{"formula": "BaNb4O6", "sg": "P4/mmm", "case": "300 K", "xc": "DFT (r2SCAN)", "κ-weighted median phonon group velocity for transport along the least conductive direction [km/s]": 2.2, "median τ of heat-carrying phonons along the direction of lowest κ [ps]": 19}
{"formula": "HfMnO8Sb2", "sg": "Cmmm", "xc": "r2SCAN+U", "modulus of rigidity (G) [GPa]": 92.6, "Young modulus [GPa]": 239, "lateral contraction ratio ν": 0.29, "D_calc [g/cm^3]": 6.94, "bulk modulus of elasticity [GPa]": 185, "Ranganathan–Ostoja-Starzewski anisotropy index": 1.7}